Crystal  Space group  Functional  Result
LiSb3O8  P21/c, #14  r2SCAN meta-GGA  volume of the conventional unit cell (Z = 2) 271.7 Å³
HfWSi  Ima2, #46  PET-OMAD-S (machine-learned potential)  cell volume (12 atoms) 192.2 Å³; volume per atom 16.02 Å³